intermetallic YPd4 (Imma) by r²SCAN => ΔH_f -0.67 eV atom⁻¹
Hf2Zr2S7Te (Cm) by r²SCAN+D3(BJ) => ΔH_f -1.76 eV atom⁻¹
Ag2HgGeTe4 (I-42m) by r²SCAN+rVV10 => ΔH_f -0.08 eV atom⁻¹
yttrium zinc antimonide Y2ZnSb4 (P-4m2) by SCAN (remark: doubtful: it includes the strain energy of another functional's geometry) => ΔH_f -0.76 eV atom⁻¹
thorium iridium silicide ThIrSi3 (I4mm) by r²SCAN => ΔH_f -0.86 eV atom⁻¹
yttrium cobalt germanide YCo2Ge (Pnma) by r²SCAN => ΔH_f -0.30 eV atom⁻¹
BaSrZrSnO6 (F-43m) by r²SCAN => ΔH_f -3.03 eV atom⁻¹
vanadium gallium silicide VGaSi2 (P-1) by r²SCAN => ΔH_f -0.29 eV atom⁻¹